Simulation summary

Crystal & Space group & Theory & Remark & Result \\
\hline
CoPt$_{3}$Ni$_{2}$Cu$_{2}$Al$_{8}$ & No. 107 & MACE-MPA-0 (machine-learned potential) & - & cell volume V (Z = 2) 424.0 Å³ \\
VNi2Si2 & I4/mmm & HSEsol & - & unit cell volume 118.7 Å³; number of formula units Z 2; volume per atom 11.87 Å³ \\
rock-salt CrN & No. 225 & LDA & not the ground state & conventional cell volume 64.76 Å³; number of formula units Z 4; volume per atom 8.095 Å³ \\
NbTi$_{3}$Sb$_{2}$P$_{2}$ & No. 156 & PET-OMat-S (machine-learned potential) & - & volume of the unit cell 146.9 Å³; number of formula units Z 1 \\
Pd$_{3}$Ga & No. 127 & r2SCAN & - & conventional cell volume 118.2 Å³; number of formula units Z 2 \\
CuZr & Cmcm & r2SCAN & - & volume of the conventional unit cell (Z = 4) 139.2 Å³; volume per atom 17.40 Å³ \\
rosiaite-type SrSb$_{2}$O$_{6}$ & - & LAK & - & cell volume (Z = 1) 131.8 Å³ \\
NbS$_{2}$F$_{2}$ & No. 2 & SevenNet-l3i5+D3(BJ) (machine-learned potential) & - & volume of the unit cell 168.9 Å³; number of atoms in the cell 10 \\
RbS$_{2}$ & No. 139 & PBEsol & - & unit-cell volume 174.5 Å³; number of atoms in the cell 6 \\
Cu3Au-type Pt$_{3}$Sn & - & PET-OMat-S (machine-learned potential) & - & unit cell volume 66.89 Å³; number of atoms in the cell 4 \\
Sc$_{2}$MoN$_{4}$ & No. 18 & r2SCAN & - & unit cell volume 158.6 Å³; number of formula units Z 2 \\
B2 NiZr & - & SevenNet-0 (machine-learned potential) & - & conventional cell volume (Z = 1) 33.25 Å³; volume per atom 16.63 Å³ \\
CdI2-type HfS$_{2}$ & - & r2SCAN+D3(BJ) & - & conventional cell volume (Z = 1) 67.06 Å³ \\
YInTeSe & No. 160 & SevenNet-l3i5 (machine-learned potential) & - & volume of the unit cell (hexagonal axes) 392.2 Å³; number of formula units Z 3 \\
Cd4Se3Te & Pmm2 & r2SCAN & - & unit-cell volume (8 atoms) 242.7 Å³; volume per atom 30.34 Å³ \\
Cd$_{2}$CrMnO$_{5}$ & No. 46 & PBE+U & - & cell volume V 462.6 Å³; number of formula units Z 4 \\
FePdMn$_{2}$N & No. 123 & LDA & doubtful & unit cell volume 52.35 Å³; number of formula units Z 1; volume per atom 10.47 Å³ \\
CdAlAsSe & R3m & HSE12 & - & volume of the unit cell (hexagonal axes) 303.3 Å³; number of atoms in the cell 12 \\
AgV$_{2}$(PO$_{4}$)(P$_{2}$O$_{7}$) & No. 15 & r2SCAN+U & - & cell volume 792.9 Å³; number of formula units Z 4 \\
Ca$_{2}$Ge$_{4}$O$_{9}$ & No. 2 & r2SCAN & - & unit cell volume (30 atoms) 421.5 Å³ \\
RbCd$_{2}$AsS & No. 119 & PBE & - & volume of the unit cell 329.9 Å³; number of formula units Z 2 \\
rock-salt HgTe & - & r2SCAN & - & volume of the unit cell (Z = 4) 226.7 Å³; volume per atom 28.34 Å³ \\
foordite SnNb$_{2}$O$_{6}$ & - & r2SCAN+D3(BJ) & - & cell volume 463.3 Å³; number of formula units Z 4 \\
LaPd$_{2}$Al & No. 166 & LDA & - & unit cell volume (hexagonal axes) 236.9 Å³; number of atoms in the cell 12; volume per atom 19.74 Å³ \\
TiSi$_{4}$C$_{5}$ & No. 119 & PET-OMAD-S (machine-learned potential) & - & unit cell volume (Z = 2) 217.3 Å³ \\
PtSTe & No. 8 & r2SCAN+D3(BJ) & - & unit cell volume (Z = 6) 412.4 Å³ \\
Nb$_{2}$TaCN$_{2}$ & No. 38 & PBEsol & - & volume of the conventional unit cell (12 atoms) 130.0 Å³; volume per atom 10.84 Å³ \\
Pb$_{3}$Mn$_{3}$(TeO$_{6}$)(PO$_{4}$)$_{2}$ & No. 150 & r2SCAN+U & - & cell volume V (23 atoms) 337.2 Å³ \\
BaNiBeP$_{2}$ & No. 119 & PBEsol & - & unit cell volume (Z = 2) 172.9 Å³ \\
NbAl & No. 65 & PBEsol & - & cell volume (Z = 2) 65.54 Å³ \\
TaAl$_{2}$ & No. 225 & PBEsol & - & cell volume V (12 atoms) 239.0 Å³; volume per atom 19.92 Å³ \\
HfTiO$_{4}$ & No. 113 & PET-OMat-S (machine-learned potential) & - & volume of the conventional unit cell 140.3 Å³; number of atoms in the cell 12 \\